First-principles data

compound	space group	case	theory	remark	result
luzonite-type In0.25Ga0.75P	P-43m	vacant In site, in the growth limit that most favours this defect	r2SCAN with HSE06 band edges	further charges may be stable	defect formation energy ΔHD,q (q = +3, EF = EV) 1.47 eV; defect formation energy ΔHD,q (q = +2, EF = EV) 2.06 eV; defect formation energy ΔHD,q (q = +1, EF = EV) 2.61 eV; defect formation energy ΔHD,q (q = 0, EF = EV) 3.74 eV; defect formation energy ΔHD,q (q = -1, EF = EV) 4.32 eV; defect formation energy ΔHD,q (q = -2, EF = EV) 5.20 eV
AgVO3·H2O	Pnma	W on V's site, in the growth that favours it most	r2SCAN+rVV10 with HSE06 band edges	further charges may be stable	defect formation energy ΔHD,q (q = 0, EF = EV) 1.54 eV
CuIn2PS2	I-4m2	vacant In site, in the growth limit that most favours this defect	r2SCAN with HSE06 band edges	further charges may be stable	defect formation energy ΔHD,q (q = +1, EF = EV) 2.67 eV; defect formation energy ΔHD,q (q = -1, EF = EV) 3.73 eV; defect formation energy ΔHD,q (q = -2, EF = EV) 4.48 eV; defect formation energy ΔHD,q (q = -3, EF = EV) 5.12 eV
Bi3TaO7	P-1	Ta-site Ti, under growth conditions most conducive to the defect, on the 1a site at (0, 0, 0)	r2SCAN with HSE06 band edges	-	defect formation energy ΔHD,q (q = -1, EF = EV) 1.80 eV; defect formation energy ΔHD,q (q = -2, EF = EV) 5.05 eV
CdGeAsP	I212121	Gd on Cd's site, in the growth that favours it most	r2SCAN with HSE06 band edges	-	defect formation energy ΔHD,q (q = 0, EF = EV) 2.13 eV
BaLa2O4	Fd-3m	F on O's site, in the growth that favours it most	r2SCAN with HSE06 band edges	-	defect formation energy ΔHD,q (q = +1, EF = EV) -3.37 eV
KBePO4	Pna2_1	O-site N, under growth conditions most conducive to the defect, on the 4a site at (0.25, 0.04, 0.23)	r2SCAN with HSE06 band edges	-	defect formation energy ΔHD,q (q = +3, EF = EV) 1.79 eV; defect formation energy ΔHD,q (q = +2, EF = EV) 0.86 eV; defect formation energy ΔHD,q (q = +1, EF = EV) 1.32 eV; defect formation energy ΔHD,q (q = 0, EF = EV) 2.35 eV; defect formation energy ΔHD,q (q = -1, EF = EV) 5.52 eV
hexagonal Mg3BN3	-	Mg-site Al, 2b site (0, 0, 0.25), under growth conditions most favorable to the defect	r2SCAN with HSE06 band edges	-	defect formation energy ΔHD,q (q = +1, EF = EV) -1.81 eV; defect formation energy ΔHD,q (q = 0, EF = EV) 0.65 eV; defect formation energy ΔHD,q (q = -1, EF = EV) 3.78 eV
YAlO3	Pnma	Al vacancy, in the growth that favours it most	r2SCAN with HSE06 band edges	-	defect formation energy ΔHD,q (q = +1, EF = EV) 4.94 eV; defect formation energy ΔHD,q (q = -1, EF = EV) 7.89 eV; defect formation energy ΔHD,q (q = -2, EF = EV) 8.66 eV; defect formation energy ΔHD,q (q = -3, EF = EV) 10.50 eV
Cd2GeSiP4	I-4	Si vacancy, in the growth that favours it most	r2SCAN with HSE06 band edges	-	defect formation energy ΔHD,q (q = +3, EF = EV) 1.67 eV; defect formation energy ΔHD,q (q = +2, EF = EV) 1.02 eV; defect formation energy ΔHD,q (q = +1, EF = EV) 1.31 eV; defect formation energy ΔHD,q (q = 0, EF = EV) 1.75 eV; defect formation energy ΔHD,q (q = -1, EF = EV) 3.32 eV; defect formation energy ΔHD,q (q = -2, EF = EV) 4.94 eV
LaCuS2	P2_1/c	vacant S site, at (0.42, 0.12, 0.72), Wyckoff 4e, for the growth condition that minimizes the defect's E_f	r2SCAN with HSE06 band edges	further charges may be stable	defect formation energy ΔHD,q (q = +2, EF = EV) 0.47 eV; defect formation energy ΔHD,q (q = +1, EF = EV) 1.70 eV; defect formation energy ΔHD,q (q = 0, EF = EV) 2.81 eV; defect formation energy ΔHD,q (q = -1, EF = EV) 4.65 eV; defect formation energy ΔHD,q (q = -2, EF = EV) 6.64 eV
ZnBeSe2	I-42d	Zn-site Al, in the growth limit that most favours this defect	r2SCAN with HSE06 band edges	-	defect formation energy ΔHD,q (q = +1, EF = EV) -1.52 eV; defect formation energy ΔHD,q (q = -1, EF = EV) 4.77 eV
SrCu2O4	I4_1/a	vacant Sr site, reservoirs: phases into which the host would decompose	r2SCAN with HSE06 band edges	further charges may be stable	defect formation energy ΔHD,q (q = +2, EF = EV) 3.82 eV; defect formation energy ΔHD,q (q = 0, EF = EV) 5.36 eV; defect formation energy ΔHD,q (q = -2, EF = EV) 7.86 eV
BiInS3	Pnma	In-site Mg, in the growth limit that most favours this defect	r2SCAN+rVV10 with HSE06 band edges	-	defect formation energy ΔHD,q (q = +1, EF = EV) 0.62 eV; defect formation energy ΔHD,q (q = -1, EF = EV) 1.64 eV
AgMg2InS4	I-42m	S-site N, in the growth limit that most favours this defect	r2SCAN with HSE06 band edges	-	defect formation energy ΔHD,q (q = +2, EF = EV) 3.63 eV; defect formation energy ΔHD,q (q = 0, EF = EV) 3.71 eV; defect formation energy ΔHD,q (q = -1, EF = EV) 4.82 eV
GaPoBr	P2_1/c	Po interstitial, in the growth limit that most favours this defect	r2SCAN+rVV10 with HSE06 band edges	further charges may be stable	defect formation energy ΔHD,q (q = +2, EF = EV) 0.39 eV; defect formation energy ΔHD,q (q = +1, EF = EV) 1.28 eV; defect formation energy ΔHD,q (q = 0, EF = EV) 2.01 eV; defect formation energy ΔHD,q (q = -1, EF = EV) 3.81 eV
CdSO4·H2O	P21/c	interstitial Cd, in the growth that favours it most	r2SCAN with HSE06 band edges	-	defect formation energy ΔHD,q (q = +2, EF = EV) -3.93 eV; defect formation energy ΔHD,q (q = 0, EF = EV) 4.16 eV; defect formation energy ΔHD,q (q = -1, EF = EV) 8.82 eV; defect formation energy ΔHD,q (q = -2, EF = EV) 13.72 eV
Hg2PBrCl	C2/m	Br vacancy, in equilibrium with the phases into which the crystal would decompose	r2SCAN+rVV10 with HSE06 band edges	-	defect formation energy ΔHD,q (q = +1, EF = EV) -1.05 eV; defect formation energy ΔHD,q (q = -1, EF = EV) 2.49 eV
K3Au3Sb2	R-3m	Sb vacancy, in the growth that favours it most	r2SCAN+rVV10 with HSE06 band edges	-	defect formation energy ΔHD,q (q = +2, EF = EV) 0.50 eV; defect formation energy ΔHD,q (q = +1, EF = EV) 0.18 eV; defect formation energy ΔHD,q (q = 0, EF = EV) 1.57 eV; defect formation energy ΔHD,q (q = -1, EF = EV) 3.09 eV
K2Au2SnS4	P-1	K-site Ba, Wyckoff position 2i (0.21, 0.19, 0.58), at the chemical potential limit that most favours the defect	r2SCAN+rVV10 with HSE06 band edges	-	defect formation energy ΔHD,q (q = +1, EF = EV) -0.81 eV; defect formation energy ΔHD,q (q = -1, EF = EV) 3.58 eV
Ba3CdTa2O9	P-3m1	O-site N, at (0.5, 0, 0), Wyckoff 3e, for the growth condition that minimizes the defect's E_f	r2SCAN with HSE06 band edges	further charges may be stable	defect formation energy ΔHD,q (q = +1, EF = EV) 1.31 eV; defect formation energy ΔHD,q (q = 0, EF = EV) 2.98 eV; defect formation energy ΔHD,q (q = -1, EF = EV) 4.91 eV
Sc6MoO12	R-3	vacant Sc site, in the growth limit that most favours this defect	r2SCAN with HSE06 band edges	-	defect formation energy ΔHD,q (q = +3, EF = EV) 1.35 eV; defect formation energy ΔHD,q (q = +2, EF = EV) 2.13 eV; defect formation energy ΔHD,q (q = +1, EF = EV) 3.50 eV; defect formation energy ΔHD,q (q = 0, EF = EV) 4.99 eV; defect formation energy ΔHD,q (q = -3, EF = EV) 9.77 eV
Pb2O3	R-3	O-site Cl, reservoirs: phases into which the host would decompose	r2SCAN+rVV10 with HSE06 band edges	further charges may be stable	defect formation energy ΔHD,q (q = +1, EF = EV) 0.33 eV; defect formation energy ΔHD,q (q = -1, EF = EV) 3.44 eV
GaAl3P4	P-43m	P vacancy, in the growth that favours it most	r2SCAN with HSE06 band edges	further charges may be stable	defect formation energy ΔHD,q (q = -3, EF = EV) 10.50 eV